r2SCAN with HSE06 band edges run on La2Ti2SiO9 (space group C2/m), N replacing O (N_O), most favourable growth environment for this defect, position 4i, (x, y, z) = (0.47, 0, 0.81) finished: defect formation enthalpy with the Fermi energy at midgap = 1.98 eV
r2SCAN with HSE06 band edges run on okayamalite (Ca2SiB2O7), Ca-site vacancy (V_Ca), under the most favorable growth conditions for the defect finished: defect formation enthalpy with the Fermi energy at midgap = 0.36 eV
r2SCAN with HSE06 band edges run on Mg3ZnO4 (space group P-43m), N replacing O (N_O), under the most favorable growth conditions for the defect finished: defect formation enthalpy with the Fermi energy at midgap = 3.29 eV
r2SCAN+rVV10 with HSE06 band edges run on Ag2BeSnSe4 (space group I-4), Li replacing Be (Li_Be), under the most favorable growth conditions for the defect finished: defect formation enthalpy with the Fermi energy at midgap = 0.31 eV
r2SCAN with HSE06 band edges run on ZnSc2S4 (space group Fd-3m), Zn vacancy, in the growth that favours it most finished: defect formation enthalpy with the Fermi energy at midgap = 1.49 eV
r2SCAN+rVV10 with HSE06 band edges run on Ca5Bi3F (space group I4/mcm), F self-interstitial (F_i), under the most favorable growth conditions for the defect finished: defect formation enthalpy with the Fermi energy at midgap = 0.47 eV
r2SCAN with HSE06 band edges run on CaP2O6 (space group Cc), S replacing O (S_O), under growth conditions most conducive to the defect, on the 4a site at (0.32, 0.4, 0.37) (remark: further charges may be stable) finished: defect formation enthalpy with the Fermi energy at midgap = 1.10 eV
r2SCAN with HSE06 band edges run on SrSi6N8 (space group Imm2), Sr-site vacancy (V_Sr), under the most favorable growth conditions for the defect finished: defect formation enthalpy with the Fermi energy at midgap = 4.02 eV
r2SCAN with HSE06 band edges run on Zn3InGaO6 (space group R3m), interstitial H (H_i), under the most favorable growth conditions for the defect finished: defect formation enthalpy with the Fermi energy at midgap = 0.18 eV
r2SCAN with HSE06 band edges run on Ca3Si8P14 (space group P2_1/c), interstitial H (H_i), under the most favorable growth conditions for the defect finished: defect formation enthalpy with the Fermi energy at midgap = 1.04 eV
r2SCAN with HSE06 band edges run on Sr2Zn2As3 (space group C2/m), Te replacing As (Te_As), most favourable growth environment for this defect, position 4i, (x, y, z) = (0.35, 0, 0.71) finished: defect formation enthalpy with the Fermi energy at midgap = 1.35 eV
r2SCAN with HSE06 band edges run on Sr3GeO5 (space group P4/ncc), Eu replacing Sr (Eu_Sr), Wyckoff position 4c at (0.25, 0.25, -0.01), growth conditions giving the defect its lowest formation energy finished: defect formation enthalpy with the Fermi energy at midgap = 0.10 eV
r2SCAN with HSE06 band edges run on Cu2CdSnSe2S2 (space group C2), S on Se's site, in the growth that favours it most finished: defect formation enthalpy with the Fermi energy at midgap = 0.05 eV
r2SCAN with HSE06 band edges run on RbSn2(PO4)3 (space group R-3), Cl replacing O (Cl_O), 18f site at (0.09, 0.86, 0.7), most favorable growth conditions for the defect finished: defect formation enthalpy with the Fermi energy at midgap = 1.42 eV
r2SCAN+rVV10 with HSE06 band edges run on AgGa2AsSe2 (space group I-4m2), Ag antisite on the Ga site (Ag_Ga), under the most favorable growth conditions for the defect (remark: further charges may be stable) finished: defect formation enthalpy with the Fermi energy at midgap = 1.27 eV
r2SCAN with HSE06 band edges run on GaAlP2 (space group P-4m2), Si replacing Ga (Si_Ga), under the most favorable growth conditions for the defect finished: defect formation enthalpy with the Fermi energy at midgap = 0.06 eV
r2SCAN with HSE06 band edges run on MgAu2F8 (space group P21/c), S on F's site, site 4e at 0.43 0.7 0.28, in the growth that favours it most finished: defect formation enthalpy with the Fermi energy at midgap = 5.26 eV
r2SCAN+rVV10 with HSE06 band edges run on Cu6NbVTe8 (space group P-42m), Nb on Cu's site, site 2e at 0.5 0 0, in the growth that favours it most (remark: further charges may be stable) finished: defect formation enthalpy with the Fermi energy at midgap = 2.74 eV
r2SCAN with HSE06 band edges run on AgZnAsO4 (space group I-4), Mo replacing As (Mo_As), chemical potential limit: equilibrium with host decomposition phases (remark: further charges may be stable) finished: defect formation enthalpy with the Fermi energy at midgap = 0.41 eV
r2SCAN with HSE06 band edges run on Sr3Al2P4 (space group C2/c), Si replacing Al (Si_Al), under the most favorable growth conditions for the defect (remark: further charges may be stable) finished: defect formation enthalpy with the Fermi energy at midgap = 0.49 eV
r2SCAN+rVV10 with HSE06 band edges run on Cu2MgSnTe4 (space group I-4), Nd atom occupying a Cu lattice site, growth environment most conducive to this defect, lattice site 2c (0, 0.5, 0.25) (remark: further charges may be stable) finished: defect formation enthalpy with the Fermi energy at midgap = 2.36 eV
r2SCAN+rVV10 with HSE06 band edges run on Mg2Cd3Se5 (space group I-4m2), interstitial H, in the growth that favours it most finished: defect formation enthalpy with the Fermi energy at midgap = 1.60 eV
r2SCAN with HSE06 band edges run on CuHg2InS4 (space group Pmn2_1), F replacing S (F_S), under growth conditions most conducive to the defect, on the 2a site at (0, 0.16, 0.65) finished: defect formation enthalpy with the Fermi energy at midgap = 0.60 eV
r2SCAN with HSE06 band edges run on hexagonal Dy2O3, Zr replacing Dy (Zr_Dy), under the most favorable growth conditions for the defect finished: defect formation enthalpy with the Fermi energy at midgap = -0.66 eV
r2SCAN with HSE06 band edges run on y-Y2Si2O7, C replacing O (C_O), 2e position (0.99, 0.25, 0.34), grown under conditions most conducive to this defect (remark: further charges may be stable) finished: defect formation enthalpy with the Fermi energy at midgap = 4.39 eV
r2SCAN with HSE06 band edges run on 2H-Si, interstitial H (H_i), under the most favorable growth conditions for the defect finished: defect formation enthalpy with the Fermi energy at midgap = 2.26 eV
r2SCAN with HSE06 band edges run on ZrCuSiAs-type LaZnAsO (space group P4/nmm), Li on Zn's site, in the growth that favours it most finished: defect formation enthalpy with the Fermi energy at midgap = -0.65 eV
r2SCAN with HSE06 band edges run on rhombohedral AgBiSe2 (space group R-3m), Bi vacancy, in the growth that favours it most (remark: further charges may be stable) finished: defect formation enthalpy with the Fermi energy at midgap = 0.37 eV
r2SCAN with HSE06 band edges run on Pb2SmAl3O8 (space group Pn-3m), interstitial H (H_i), under the most favorable growth conditions for the defect (remark: further charges may be stable; The perfect crystal gains by a distortion that a defect or a carrier set off in another calculation, so it is probably unstable at 0 K, and these numbers are for the undistorted form) finished: defect formation enthalpy with the Fermi energy at midgap = 0.65 eV
r2SCAN with HSE06 band edges run on bixbyite Y2O3, interstitial H (H_i), under the most favorable growth conditions for the defect finished: defect formation enthalpy with the Fermi energy at midgap = 0.86 eV
r2SCAN with HSE06 band edges run on FeSi4As4 (space group P1), As-site vacancy (V_As), under growth conditions most conducive to the defect, on the 1a site at (0.16, 0.02, 0.31) (remark: further charges may be stable) finished: defect formation enthalpy with the Fermi energy at midgap = 2.42 eV
r2SCAN+rVV10 with HSE06 band edges run on Cd4Te3Se (space group R3m), N on Se's site, in the growth that favours it most finished: defect formation enthalpy with the Fermi energy at midgap = 3.04 eV